Simulation summary

Within r²SCAN+rVV10, SiAs4S8 (I-4) is found to have a volume of 26.1 A^3/atom.
HfMo₂Mn₉ (Cm, No. 8) was studied in r2SCAN, where its volume equals 14.0 A^3/atom.
Within PET-OMat-S (machine-learned potential), YHf₂B₆ (P6/mmm, No. 191) is found to have a volume of 10.6 A^3/atom.
Within SevenNet-0 (machine-learned potential), NiCu (C2/m, No. 12) is found to have a volume of 11.2 A^3/atom.
Rb₂CaThO₄ (P2/m, No. 10) (biaxially strained by +3.6% in the (010) plane) was studied in PBEsol, where its volume equals 19.1 A^3/atom.
Ag3BiTe4 (C2/m) was studied in MACE-MPA-0 (machine-learned potential), where its volume equals 28.3 A^3/atom.
Ga₆IrTeSe (P6̄2m, No. 189) was studied in PBEsol, where its volume equals 19.6 A^3/atom.
Within r2SCAN, TiGe (Cmcm, No. 63) is found to have a volume of 16.0 A^3/atom.
Within r2SCAN, TaW₃ (Immm, No. 71) is found to have a volume of 16.4 A^3/atom.
Ti₄Nb₂HgB₁₀O₂ (P6̄m2, No. 187) was studied in r2SCAN, where its volume equals 10.1 A^3/atom.
RbCuCdTe₂ (Pnma, No. 62) was studied in HSE06+D3, where its volume equals 27.9 A^3/atom.
Within r2SCAN, MnNb₂Se₄ (C2/m, No. 12) is found to have a volume of 20.5 A^3/atom.
Hf2Fe7 (C2/m) was studied in PET-OMat-S (machine-learned potential), where its volume equals 13.3 A^3/atom.
MnH2Cl6 (C2/c) was studied in r²SCAN+U+rVV10, where its volume equals 21.4 A^3/atom.
Within r2SCAN, WC-type chromium monocarbide is found to have a volume of 8.2 A^3/atom.
Al5Se8 (F-43m) was studied in r2SCAN, where its volume equals 21.9 A^3/atom.